Calculated properties

We ran GFN1-xTB (tight binding) on kochkarite (PbBi₄Te₇) (P3̄m1) and found that its volume of the unit cell is 363.3 Å³ and its number of formula units Z is 1. We ran r2SCAN meta-GGA on Hg4STe3 (P-43m) and found that its volume of the unit cell is 264.8 Å³ and its number of formula units Z is 1. We ran r2SCAN meta-GGA on Ag₃SnTe₄ (I4̄2m) and found that its volume of the unit cell is 523.8 Å³, its number of atoms in the cell is 16 and its volume per atom is 32.74 Å³. When LiSm₂FeO₆ (P2₁/c) is calculated with r2SCAN+U, the volume of the unit cell (Z = 2) is 219.0 Å³. We ran r2SCAN meta-GGA on Si₃Sn (C2/m) and found that its volume of the unit cell is 374.9 Å³, its number of formula units Z is 4 and its volume per atom is 23.43 Å³. We ran HSE06 hybrid DFT on RbNaCdO₂ (C2/c) and found that its volume of the unit cell is 362.2 Å³ and its number of atoms in the cell is 20. When NaTe (R3m) is calculated with BLYP, the volume of the unit cell (hexagonal axes, 12 atoms) is 422.7 Å³. When Zr₂WRh (P4/mmm) is calculated with HSE06 hybrid DFT, the volume of the unit cell is 72.06 Å³, the number of atoms in the cell is 4 and the volume per atom is 18.01 Å³.